| Crystal | Space group | System | Method | Mean dopant-site bond length (CN = 10) [Å] | Change in average atomic volume [%] |
|---|---|---|---|---|---|
| tetragonal intermetallic Mg5AuZn2 | I4/mcm | Hg_Au, 25% Hg doping | r²SCAN | 2.999 | 1.447 |